First-principles data

c-boron phosphide | PET-OMat, harmonic, on a structure that the potential relaxed and DFT didn't | TO phonon wavenumber at the Brillouin zone centre: 799 cm^-1; vs measured: zone-centre TO phonon = 823 cm⁻¹ (sphalerite)
rock-salt nickel oxide | DFT-PBEsol | TO phonon wavenumber at the Brillouin zone centre: 357 cm^-1; vs measured: zone-centre TO phonon = 401 cm⁻¹ (NaCl type)